First-principles data

| Crystal | Space group | Case | Theory | Result | measured |
|---|---|---|---|---|---|
| LiZrIrSn | F-43m | - | PET-OMAD-S (machine-learned potential) | average volume per atom 16.6 Å³ per atom | - |
| Ga2BaTe2Se2 | Cccm | - | DFT-r2SCAN | band gap Eg neglecting spin-orbit coupling (r2SCAN) 1.36 eV | - |
| AuRuBaP | P4/nmm | - | DFT-r2SCAN | optical dielectric constant (real part, 633 nm) 1.3; imaginary dielectric function ε2(633 nm) 13 | - |
| Au2IBr | P2/c | - | r²SCAN+rVV10 | Vzz at the I nucleus -58.1 ×10²¹ V/m²; ηQ(I) 0.51; unsigned quadrupole coupling constant (QCC) of I 967 MHz; I NQR frequency ν_NQR (highest line) 277 MHz; Vzz at the Br nucleus -37.2 ×10²¹ V/m²; ηQ(Br) 0.66 | - |
| PtIrRh6 | P4/mmm | - | DFT-r2SCAN | optical absorption per unit volume of a small spherical particle in water between 400 and 700 nm 6.6 μm²/μm³; optical absorption per unit volume of a small spherical particle in water between 700 and 1350 nm 1.5 μm²/μm³ | - |
| C6H16O14 | P-1 | at 2 GPa | M06 | calculated band gap 7.65 eV | - |
| Sr3Co2RhO9 | C2 | - | r²SCAN+U | calculated smallest direct gap 0.33 eV | - |
| GaZn3Ca2 | Cm | - | DFT-r2SCAN | electron-phonon interaction constant λel-ph 0.34; percentage of the electron-phonon coupling constant λ from the three lowest branches 37 %; SC transition temperature (Tc) 0.00 K; anisotropic superconducting transition temperature 0.00 K; renormalized Sommerfeld coefficient γ0(1 + λep) 6.7 mJ/(K² mol of formula units); density of states at the Fermi level for both spins 0.36 per eV per atom | - |
| NpRbS3 | Pm-3m | - | r²SCAN+rVV10 | Np–S nearest-neighbor distance 2.59 Å; Rb–S nearest-neighbor distance 3.66 Å | - |
| BaIn2O4 | Pnma | at 300 K | DFT-r2SCAN | phonon thermal conductivity in the a direction inside one 100 nm grain 3.2 W/m·K; b-axis lattice thermal conductivity of a single 100 nm grain 6.9 W/m·K; κL ∥ c (within one 100 nm grain) 2.6 W/m·K | - |
| TiSi3C4 | Cm | - | DFT-PBEsol | K0 203 GPa | - |
| PdTe(10-10)/cubic TaN(100) interface | - | - | r²SCAN+rVV10 | interface separation energy 1.28 J/m²; smallest cross-interface atomic separation 2.75 Å; contact potential across the interface 1.79 eV | - |
| CsB3O5 (caesium triborate) | P212121 | - | DFT-PBE | calculated band gap 5.28 eV | optical gap = 7.42 eV (absorption edge) |
| Al2ZnAgY4 | R-3m | - | DFT-r2SCAN | interband ε2 at 3 eV 14; interband ε2 at 5 eV 4.4 | - |
| In2SiF6 | P63mc | - | DFT-r2SCAN | average volume per atom 15.9 Å³ per atom | - |
| Ti2LaBa3O9 | P-3m1 | - | DFT-r2SCAN | spin polarization of the current -100 % | - |